DFT-r2SCAN gives a (11-20)-oriented surface of Co3ScB2 (space group P6/mmm) (top layer 2 Co, then ScCoB2) a work function of 4.21 eV.
HSEsol gives a (110)-oriented surface of GaReSi (space group P4/nmm) (11.2 Å thick film) a work function of 4.35 eV.